r2SCAN run on Ca₁₅AgGe₁₆N₃₂ (space group I4̄, No. 82) finished: net magnetic moment μ = 0.00 μB per atom
HISS run on TaCo₄Ge₅ (space group P4/mmm, No. 123) finished: net magnetic moment μ = 0.42 μB per atom
r²SCAN+rVV10 run on Hg₄PoTe₃ (space group P3₁21, No. 152) finished: net magnetic moment μ = 0.00 μB per atom
r²SCAN+rVV10 run on CaCuMnTe₃ (space group P2₁/m, No. 11) finished: net magnetic moment μ = 0.69 μB per atom